Computed values

formula; symmetry; theory; result; experiment
K2Pd3S4; Fmmm; DFT (r2SCAN); "mass per unit volume 4.12 g/cc; formation energy ΔE_cp relative to the most competing phases -30 meV/atom; cohesive energy (E_coh) 3.70 eV/atom"; -
Ga2Se2S; Cc; DFT (r2SCAN); "mass per unit volume 4.51 g/cc; formation energy ΔE_cp relative to the most competing phases 2 meV/atom; cohesive energy (E_coh) 3.48 eV/atom"; -
thortveitite-type Ca2As2O7; -; DFT (r2SCAN); "mass per unit volume 3.59 g/cc; cohesive energy (E_coh) 4.98 eV/atom"; -
TlNbSe3; Cmc2_1; DFT (r2SCAN); "mass per unit volume 6.39 g/cc; formation energy ΔE_cp relative to the most competing phases 54 meV/atom; cohesive energy (E_coh) 3.95 eV/atom; DOS(E_F) 0.08 per eV per atom"; -
YFe2Ge2; I4/mmm; DFT (r2SCAN); "mass per unit volume 6.87 g/cc; formation energy ΔE_cp relative to the most competing phases -29 meV/atom; cohesive energy (E_coh) 4.72 eV/atom; DOS(E_F) 0.32 per eV per atom"; -
TiF4; I4/mmm; DFT (r2SCAN); "mass per unit volume 3.36 g/cc; cohesive energy (E_coh) 5.21 eV/atom"; TiF4 (Pnma): density 2.798 g/cm³ (293.7 K), cohesive energy 5.06 eV per atom (heats of formation)
antifluorite K2ReCl6; Fm-3m; r²SCAN+rVV10; "mass per unit volume 3.45 g/cc; formation energy ΔE_cp relative to the most competing phases -102 meV/atom; cohesive energy (E_coh) 3.60 eV/atom"; density 3.34 g/cm³ (298 K)
Ru3AlC; Pm-3m; DFT (r2SCAN); "mass per unit volume 8.95 g/cc; formation energy ΔE_cp relative to the most competing phases 195 meV/atom; cohesive energy (E_coh) 6.11 eV/atom; DOS(E_F) 0.74 per eV per atom"; -